Within r2SCAN meta-GGA, YCu₄As₂ (#136) is found to have a mean interband ε2 from 800 to 2500 nm of 15.